Simulation summary

We ran r2SCAN with the coupling to phonons on LiAl3B8 (#191) (spin-orbit: if heavy) and found that its γ (r2SCAN, with SOC correction if any) is 4.63 mJ/(mol K²).